Simulation summary

Within r2SCAN+rVV10, trigonal Ag2PtSe3 in P-31m (treated as non-magnetic) is found to have an atomic volume of 23 A^3/atom.
monoclinic PdPt3Zn in P21/m was studied in DFT (r2SCAN), where its average Bader volume per Pd atom equals 14.6 Å^3, its average Bader volume per Pt atom equals 16.5 Å^3 and its average Bader volume per Zn atom equals 10.6 Å^3.
Within DFT (r2SCAN), tetragonal FeSnRuO6 in P42nm is found to have a bandgap calculated with spin–orbit coupling (SOC) of 0.00 eV.
Within HSE06+SOC, hole carriers in rhombohedral ZnInPS in R3m is found to have a thermoelectric power (TEP) at 900 K with doping of 1e+18 per cubic centimetre of 653 uV/K, a thermoelectric power (TEP) at 900 K with doping of 1e+19 per cubic centimetre of 456 uV/K, a thermoelectric power (TEP) at 900 K with doping of 1e+20 per cubic centimetre of 265 uV/K and a thermoelectric power (TEP) at 900 K with doping of 1e+21 per cubic centimetre of 99 uV/K.
Hole carriers in triclinic Y3BiO7 in P-1 was studied in HSE06+SOC, where its thermoelectric power (TEP) at 300 K with doping of 1e+18 per cubic centimetre equals 678 uV/K, its thermoelectric power (TEP) at 300 K with doping of 1e+19 per cubic centimetre equals 480 uV/K, its thermoelectric power (TEP) at 300 K with doping of 1e+20 per cubic centimetre equals 286 uV/K and its thermoelectric power (TEP) at 300 K with doping of 1e+21 per cubic centimetre equals 120 uV/K.
Within r2SCAN+rVV10, monolayer MgCl2 stacked on monolayer WTe2 is found to have an interlayer binding energy of 11.6 meV Å⁻², an interlayer separation of 3.74 Å and an interfacial dipole step ΔV of -0.103 eV.
Within BLYP, Pb substituting for Sc in wolframite-type ScNbO4 in P2/c (1 in 4) (remark: doubtful: it includes the strain energy of another functional's geometry) is found to have an energy of substitution of 8.2 eV.
Within r2SCAN+U, triclinic LiFeV(PO4)2F2 in P1 is found to have an enthalpy of formation of -2.5 eV atom⁻¹.
tetragonal BaTe3 in P-421m was studied in r2SCAN+SOC (remark: The undoped crystal's own electrons and holes change the coefficient by 10 μV/K or more up to 10¹⁹ per cm³ at 900 K, and the second set's often at heavier doping and lower temperature too. Those values hang on the gap, and on giving electrons and holes the same relaxation time. r2SCAN usually makes a gap too narrow. HSE06 gives these bands a gap of 1.38 eV), where its intrinsic a-axis conductivity normalised by the relaxation time τ at 600 K equals 0.00071 ×10¹⁸ per Ω m s, its intrinsic a-axis conductivity normalised by the relaxation time τ at 900 K equals 0.031 ×10¹⁸ per Ω m s, its undoped electrical conductivity over relaxation time along the c axis at 600 K equals 0.00049 ×10¹⁸ per Ω m s and its undoped electrical conductivity over relaxation time along the c axis at 900 K equals 0.026 ×10¹⁸ per Ω m s.
rhombohedral BaSrNi6 in R-3m (under 4 GPa pressure) was studied in PET-OMat-S (machine-learned potential), where its atomic volume equals 18 A^3/atom.
orthorhombic CCl2F2 in Fdd2 was studied in r2SCAN+rVV10 shifted to the HSE06 gap, where its static refractive index n(0) equals 1.55, its electronic dielectric constant equals 2.40, its n at 589 nm equals 1.56, its Δn (long-wavelength limit) equals 0.107, its birefringence value (Δn) at λ = 589 nm equals 0.114 and its Abbe value equals 66.
Within DFT (r2SCAN), tetragonal FeCo2Al4 in I4/mmm is found to have an EFG tensor eigenvalue Vzz for Fe of -1.85 ×10²¹ V/m², a ηQ(Fe) of 0.00, an EFG tensor eigenvalue Vzz for Co of 2.32 ×10²¹ V/m², a ηQ(Co) of 0.44, a Co NQCC (absolute value) of 23.6 MHz and a highest pure quadrupole resonance frequency of cobalt of 4.95 MHz.
Within PET-OMat-S (machine-learned potential), tetragonal TaFePtPd in I-4m2 (ε_biax = -2% in the (001) plane) is found to have a min. optical phonon freq. at Γ (imag. as negative) of 125.9 cm^-1.
Within DFT (r2SCAN), tetragonal HfAl2Ge(001) surface in I4/mmm (2 Al termination above HfGe) is found to have a work function φ of 4.4 eV.
Within r2SCAN+rVV10, amorphous Se66Ge34 (remark: a learned potential made the glass) is found to have an optical relative permittivity ε_opt of 6.42 and a static dielectric constant (electronic + ionic) of 8.98.
The Mössbauer signal from 119Sn nuclei in rhombohedral Mg2Pt3Sn2 in R3m was studied in DFT (r2SCAN), where its average isomer shift relative to CaSnO3 or SnO2 equals 1.50 mm/s.